Calculated properties

compound & space group & functional & mass density [g/cm^3] & total DOS at the Fermi energy [per eV per atom] \\
\hline
Ra2CuAsF2 & R3m & GGA-PBEsol & 7.43 & 0.00 \\